Mg3Ti5C2O4 (#166) by r²SCAN → density 4.34 g/cm³, cohesive energy 5.93 eV/atom, states at Fermi level 0.285 per eV per atom
B2 ScRu (#221) by PBEsol → density of states within about 0.4 eV of the Fermi level 0.845 states/eV per atom, shear modulus (Hill average) 58.07 GPa, Young's modulus (Hill average) 155.0 GPa, elastic constant C11 261.0 GPa, elastic constant C12 104.4 GPa, elastic constant C44 47.47 GPa; vs measured: Young's modulus = 155 GPa (B2)